At the r²SCAN level, LaNi3Au2 (space group P6/mmm, #191) shows an unscreened Drude ħω_p of 3.45 eV, a lowest principal unscreened plasma frequency of 2.93 eV, a lowest volume plasmon energy Ep of 10.50 eV, a plasmonic figure of merit −ε′/ε″ at 633 nm of 0.13, a solar energy absorption of an opaque layer of 40 % and a visible light transmittance of a 10 nm film of 25 %.

At the r²SCAN level, YScPdCu (space group Amm2) shows an unscreened Drude ħω_p of 3.86 eV, a lowest principal unscreened plasma frequency of 3.11 eV, a lowest volume plasmon energy Ep of 11.81 eV, a plasmonic figure of merit −ε′/ε″ at 633 nm of 0.50, a solar energy absorption of an opaque layer of 39 % and a visible light transmittance of a 10 nm film of 38 %.

According to r²SCAN, Mn2Ga2Si (space group P-3m1, #164) has an unscreened Drude ħω_p of 4.48 eV, a lowest principal unscreened plasma frequency of 3.60 eV, a lowest volume plasmon energy Ep of 18.09 eV, a solar energy absorption of an opaque layer of 46 %, a visible light transmittance of a 10 nm film of 26 % and an energy width ΔE of the hyperbolic window of 0.00 eV.

According to r²SCAN, TaMo3 (space group Cmmm, #65) has an unscreened Drude ħω_p of 7.35 eV, a lowest principal unscreened plasma frequency of 7.11 eV, a lowest volume plasmon energy Ep of 11.00 eV, a plasmonic figure of merit −ε′/ε″ at 633 nm of 0.09, a solar energy absorption of an opaque layer of 34 % and a visible light transmittance of a 10 nm film of 17 %.

At the r²SCAN level, SrCu2Al (space group R3m) shows an unscreened Drude ħω_p of 5.25 eV, a lowest principal unscreened plasma frequency of 2.50 eV, a lowest volume plasmon energy Ep of 3.27 eV, an extent of the optically clear region above the plasmon energy of 0.00 eV, a plasmonic figure of merit −ε′/ε″ at 633 nm of 0.83 and a solar energy absorption of an opaque layer of 34 %.

At the r²SCAN level, CoPt2 (space group Immm, #71) shows an unscreened Drude ħω_p of 6.09 eV, a lowest principal unscreened plasma frequency of 5.10 eV, a plasmonic figure of merit −ε′/ε″ at 633 nm of 0.60, a solar energy absorption of an opaque layer of 30 %, a visible light transmittance of a 10 nm film of 17 % and an energy width ΔE of the hyperbolic window of 0.00 eV.

According to r²SCAN, MoCoNi2 (space group I-4m2) has an unscreened Drude ħω_p of 3.87 eV, a lowest principal unscreened plasma frequency of 2.73 eV, a lowest volume plasmon energy Ep of 15.14 eV, a solar energy absorption of an opaque layer of 35 %, a visible light transmittance of a 10 nm film of 9 % and an energy width ΔE of the hyperbolic window of 0.00 eV.

According to r²SCAN, Hf4PtAg (space group P4/mmm, #123) has an unscreened Drude ħω_p of 3.89 eV, a lowest principal unscreened plasma frequency of 2.70 eV, a lowest volume plasmon energy Ep of 13.42 eV, a solar energy absorption of an opaque layer of 43 %, a visible light transmittance of a 10 nm film of 20 % and an energy width ΔE of the hyperbolic window of 0.00 eV.

At the r²SCAN+rVV10 level, BaMgAs2 (space group I4/mmm) shows an unscreened Drude ħω_p of 3.86 eV, a lowest principal unscreened plasma frequency of 0.11 eV, a lowest volume plasmon energy Ep of 2.02 eV, an extent of the optically clear region above the plasmon energy of 0.32 eV, a solar energy absorption of an opaque layer of 52 % and a visible light transmittance of a 10 nm film of 80 %.

According to r²SCAN, TiP-type ZrAs (space group P63/mmc) has an unscreened Drude ħω_p of 2.98 eV, a lowest principal unscreened plasma frequency of 2.33 eV, a lowest volume plasmon energy Ep of 18.68 eV, a plasmonic figure of merit −ε′/ε″ at 633 nm of 0.18, a solar energy absorption of an opaque layer of 46 % and a visible light transmittance of a 10 nm film of 34 %.

According to r²SCAN, Mg2Au2Al (space group P4/mbm, #127) has an unscreened Drude ħω_p of 7.35 eV, a lowest principal unscreened plasma frequency of 7.23 eV, a lowest volume plasmon energy Ep of 8.82 eV, a plasmonic figure of merit −ε′/ε″ at 633 nm of 2.1, a solar energy absorption of an opaque layer of 14 % and a visible light transmittance of a 10 nm film of 26 %.

At the r²SCAN level, Ru2FeGa (space group Fm-3m, #225) shows an unscreened Drude ħω_p of 4.19 eV, a lowest volume plasmon energy Ep of 19.98 eV, a solar energy absorption of an opaque layer of 39 %, a visible light transmittance of a 10 nm film of 14 % and a ⟨ε2^inter⟩ (800–2500 nm) of 34.

According to r²SCAN+rVV10, BaSrNiRh (space group R3m, #160) has an unscreened Drude ħω_p of 2.31 eV, a lowest principal unscreened plasma frequency of 1.64 eV, a lowest volume plasmon energy Ep of 6.91 eV, a solar energy absorption of an opaque layer of 51 %, a visible light transmittance of a 10 nm film of 31 % and an energy width ΔE of the hyperbolic window of 0.00 eV.

At the r²SCAN level, Pd4Pt5Cu2 (space group C2/m, #12) shows an unscreened Drude ħω_p of 3.72 eV, a lowest principal unscreened plasma frequency of 3.38 eV, a plasmonic figure of merit −ε′/ε″ at 633 nm of 0.93, a solar energy absorption of an opaque layer of 24 %, a visible light transmittance of a 10 nm film of 20 % and an energy width ΔE of the hyperbolic window of 0.00 eV.

According to r²SCAN, CoPd (space group Cmmm, #65) has an unscreened Drude ħω_p of 5.79 eV, a lowest principal unscreened plasma frequency of 5.49 eV, a plasmonic figure of merit −ε′/ε″ at 633 nm of 0.27, a solar energy absorption of an opaque layer of 34 %, a visible light transmittance of a 10 nm film of 18 % and an energy width ΔE of the hyperbolic window of 0.00 eV.

At the r²SCAN level, La2Ni12P7 (space group P-6, #174) shows an unscreened Drude ħω_p of 2.07 eV, a lowest principal unscreened plasma frequency of 1.38 eV, a lowest volume plasmon energy Ep of 18.06 eV, a plasmonic figure of merit −ε′/ε″ at 633 nm of 0.07, a solar energy absorption of an opaque layer of 46 % and a visible light transmittance of a 10 nm film of 35 %.